r2SCAN predicts that Zr3NbC2N2 [R-3m, No. 166] has a stiffness matrix element C11 of 494 GPa, a stiffness matrix element C12 of 130 GPa, a stiffness matrix element C13 of 161 GPa, a stiffness matrix element C33 of 474 GPa, a stiffness matrix element C44 of 196 GPa and a stiffness matrix element C14 of -28.2 GPa.